formula  space group  functional  result
Ni3Al4  C2/m  EAM (force field)  cell volume V 194.6 Å³; number of formula units Z 2; volume per atom 13.90 Å³
2H delafossite CuInO2  -  PBEsol  cell volume V 108.4 Å³; number of formula units Z 2
magnesium mercury zinc telluride (MgHg2ZnTe4)  I-4  sX-LDA  volume of the unit cell (16 atoms) 512.4 Å³; volume per atom 32.02 Å³
MgTi2Pd3  P4/mmm  PET-OMat-S (machine-learned potential)  volume of the unit cell 95.28 Å³; number of atoms in the cell 6